Calculated properties

Sr$_4$O$_5$ (R-3m, #166)
functional: r2SCAN
volume of the unit cell (hexagonal axes, Z = 3): 519.2 Å³

Ti-Cu-Ni-Al compound Ti$_4$CuNi$_7$Al$_4$ (P-43m, #215)
functional: r2SCAN
cell volume V (Z = 1): 201.7 Å³
volume per atom: 12.61 Å³